Computed values

## CaS2 [#205]
MN12-SX results
computed band gap: 3.84 eV

## Y2Ir2In [#71]
DFT (r2SCAN) results
volume: 21.5 Å³ per atom

## CuSnO3 [#2], double counting: following, bands: r2scan, kelvin: 600
r2SCAN+DMFT at 600 K results
magnetic ions' share of the states at the poorer edge of the gap by DMFT, taken as 0 if there is no gap or a wide band sets it: 0.00 %

## LiPbInCl6 [#163]
r2SCAN+rVV10 results
hole mass (in the ab plane): 1.6 m_e
hole mass (along c): 0.74 m_e